When La2Ba2CuO6 (I4/mmm) is calculated with MACE-MPA-0 (machine-learned potential), the unit cell volume is 381.0 Å³, the number of atoms in the cell is 22 and the volume per atom is 17.32 Å³.

When Zr2CuSb3 (P-4m2, No. 115) is calculated with GGA-PBEsol, the unit cell volume (Z = 1) is 128.4 Å³ and the volume per atom is 21.40 Å³.

We ran r2SCAN+U+rVV10 on MnNbBr6 (Pnnm, No. 58) and found that its conventional cell volume is 470.6 Å³ and its number of formula units Z is 2.

When RuIr2NbO8 (Cmm2) is calculated with GGA-PBEsol, the unit-cell volume (Z = 2) is 260.7 Å³ and the volume per atom is 10.86 Å³.

When HfPtZn2 (Cmcm, No. 63) is calculated with r²SCAN, the volume of the conventional unit cell (Z = 4) is 259.0 Å³.

When RhSb3 (Im-3) is calculated with r2SCAN+rVV10, the conventional cell volume (32 atoms) is 800.6 Å³.

When LiCoSbO4 (Imma, No. 74) is calculated with r²SCAN, the unit-cell volume (28 atoms) is 318.9 Å³ and the volume per atom is 11.39 Å³.

When Co2AlB2 (Cmmm, No. 65) is calculated with r²SCAN, the unit cell volume (10 atoms) is 88.30 Å³ and the volume per atom is 8.830 Å³.